{"formula": "Sn6Ni4Y", "sg": "I-42m, No. 121", "xc": "PBEsol+DMFT", "linear specific heat coefficient γ [mJ/(mol K²)]": 15.55}
{"formula": "TaCrGe", "sg": "P-62m", "xc": "PBEsol+DMFT", "linear specific heat coefficient γ [mJ/(mol K²)]": 3.984}